| crystal | symmetry | method | result |
|---|---|---|---|
| BaIr2Sn2 | I4/mmm | HSE06 hybrid DFT | density of states within about 0.2 eV of the Fermi level 0.240 states/eV per atom |
| ThSiS | I4/mmm | r2SCAN meta-GGA | wavelength (dip in reflectance) 670 nm; reflectance (dip in reflectance) 36 % |